DFT results

With r²SCAN, we obtain for tetragonal YFe4B4 in No. 86 a magnetic moment of 0.00 μB per atom.

Calculations on UNi2Si2 in P4/nmm with HSE06 (remark: not the ground state) yield a magnetic moment of 0.44 μB per atom.

With PBEsol, we obtain for orthorhombic Ba2Sr3Rh2Pd2Ge4H5F in No. 44 a magnetic moment of 0.00 μB per atom.

Calculations on triclinic Ca5MgFe4(CO2)2(CO3)12 in No. 2 with r²SCAN+U yield a magnetic moment of 0.00 μB per atom.